## monoclinic Au<sub>3</sub>RuLa<sub>4</sub> (No. 6)
r2SCAN results
reflectance at a wavelength of 450 nm: 48 %
reflectance at a wavelength of 550 nm: 51 %
reflectance at a wavelength of 633 nm: 55 %
reflectance at a wavelength of 650 nm: 55 %

## RuRh4Al5 (P4/m)
PBEsol results
atomic volume: 13.1 Å^3/atom

## tetragonal AgIr<sub>4</sub>La<sub>2</sub>Ge<sub>3</sub> (No. 115)
r2SCAN results
⟨V<sub>Bader</sub>⟩(La): 20.2 Å^3
⟨V<sub>Bader</sub>⟩(Ir): 22.1 Å^3
⟨V<sub>Bader</sub>⟩(Ag): 17.0 Å^3
⟨V<sub>Bader</sub>⟩(Ge): 15.0 Å^3

## monoclinic zinc metaarsenite (No. 14), Zn-site Li
r2SCAN+rVV10 with HSE06 band edges results
remark: further charges may be stable
zero-phonon line for electron capture in charge state 0: 3.64 eV
Franck-Condon shift d<sub>FC</sub> for capture of an electron by a center of charge 0: 0.91 eV
average vibrational quantum for electron capture by a centre of charge 0: 70 meV
lower limit of the Huang-Rhys parameter for electron capture at q = 0: 12.9
classical NMP barrier (e⁻ capture, initial charge state 0): 2.06 eV
emission peak energy for radiative electron capture in charge state 0: 2.74 eV

## FeCoNiPt (Pmmm)
r2SCAN + SOC results
Co orbital moment for magnetization along the c axis: 0.078 Bohr magnetons
Pt orbital moment for magnetization along the c axis: 0.081 Bohr magnetons

## rhombohedral Au<sub>3</sub>AsS<sub>3</sub> (No. 161)
r2SCAN results
wavenumber shift per unit pressure of the highest-lying mode: 0.7 cm-1/GPa
Grüneisen parameter γ<sub>i</sub> of the highest-wavenumber mode: 0.06
minimum mode Grüneisen parameter for frequencies at or above 50 cm-1: 0.0
B: 35 GPa

## tetragonal ZrBa<sub>2</sub>S<sub>4</sub> (No. 139), hole-type charge carriers
r2SCAN + SOC results
remark: The undoped crystal's own electrons and holes change the coefficient by 10 μV/K or more up to 10¹⁹ per cm³ at 900 K, and the second set's often at heavier doping and lower temperature too. Those values, of which some even have their sign reversed, hang on the gap, and on giving electrons and holes the same relaxation time. r2SCAN usually makes a gap too narrow. HSE06 gives these bands a gap of 1.35 eV
largest ratio of power factor to scattering time at 300 K: 16 ×10¹⁰ W/(m K² s)
largest ratio of power factor to scattering time at 600 K: 36 ×10¹⁰ W/(m K² s)
largest ratio of power factor to scattering time at 900 K: 48 ×10¹⁰ W/(m K² s)

## Cs4Mn2PdF12 (I41/amd)
r2SCAN+U results
specific heat at constant volume at 298 K: 0.427 J/g·K